Calculated properties

- hexagonal CoK$_{6}$S$_{4}$(10$\bar{1}$0) in P6$_{3}$mc, terminated by K over 2 K: r2SCAN+rVV10 theoretical gap at face 1.33 eV
- rhombohedral AlSiP in R3m: HSE06+SOC undoped Seebeck coefficient (a, 900 K) -346 μV/K, undoped Seebeck coefficient (c, 900 K) -259 μV/K
- triclinic LiGeSe$_{2}$ in P$\bar{1}$, vacancy on the Ge sublattice ($\mathrm{V_{Ge}}$), site 2i at 0.07 0.62 0.95: r2SCAN with HSE06 band edges (remark: further charges may be stable) zero phonon line (electron capture at charge -1) 1.16 eV, relaxation energy (electron capture at charge -1) 1.23 eV, mean phonon energy (electron capture at charge -1) 17 meV, lower bound on the Huang Rhys factor (electron capture at charge -1) 73.2, classical barrier to nonradiative capture (electron capture at charge -1) 0.00 eV
- monoclinic NiTeSe in Cm: r2SCAN+rVV10 electrons per atom (filled shells, Ni 3d) 8.7, band centre from the Fermi level (filled shells, Ni 3d) -2.74 eV, electrons per atom (filled shells, Te 5s) 1.9, band centre from the Fermi level (filled shells, Te 5s) -11.91 eV, electrons per atom (filled shells, Te 5p) 4.1, band centre from the Fermi level (filled shells, Te 5p) -3.72 eV
- orthorhombic RuTaTe$_{4}$ in Pmn2$_{1}$: r2SCAN+rVV10 states at the Fermi level per eV per atom of its element (Ru 4d) 0.66, states at the Fermi level per eV per atom of its element (Ta 5d) 0.40, states at the Fermi level per eV per atom of its element (Te 5s) 0.009, states at the Fermi level per eV per atom of its element (Te 5p) 0.38
- cubic manganese monogermanide (MnGe) in Pm$\bar{3}$m, on the lattice of MnSi: PET-OMat-S (machine-learned potential) longitudinal speed of sound in a polycrystal 6.441 km/s, transverse speed of sound in a polycrystal 3.020 km/s, elastic Debye temperature 454.5 K
- linzhiite (iron disilicide), -2% uniaxial strain along [001]: GGA-PBEsol (remark: without LO-TO splitting) highest zone-center phonon 589 cm-1
- triclinic C$_{18}$H$_{24}$N$_{4}$O$_{8}$S$_{2}$ in P$\bar{1}$: HSE theoretical band gap 4.06 eV
- rhombohedral NpRh$_{3}$Tl$_{3}$S$_{8}$ in R$\bar{3}$m: r²SCAN magnetisation 0.10 T
- tetragonal AlGaAs$_{2}$ (112) [zincblende (110)] with a cubic GaAs (110) overlayer, lattice match 2: r2SCAN+rVV10 (remark: not checked against measurements) valence offset (film less substrate) 0.25 eV, conduction offset (film less substrate) -0.20 eV [experimental value: the interface of GaAs with Ga0.5Al0.5As: valence band offset = 210 meV, or 0.21 eV (GaAs's edge is the higher, deduced from modulation-doped p-channel heterojunction)]
- monoclinic Mn$_{3}$SrO$_{6}$ in Cc: r2SCAN+U hole mass (at 8° from [10−1]) 5.2 m_e, hole mass (at 14° from [101]) 9.2 m_e, hole mass (along b) 20 m_e
- monoclinic AsP$_{2}$ in C2/m: r2SCAN+rVV10 electrons per atom (filled shells, As 4s) 1.8, band centre from the Fermi level (filled shells, As 4s) -10.11 eV, electrons per atom (filled shells, As 4p) 3.1, band centre from the Fermi level (filled shells, As 4p) -2.84 eV, electrons per atom (filled shells, P 3p) 3.3, band centre from the Fermi level (filled shells, P 3p) -4.01 eV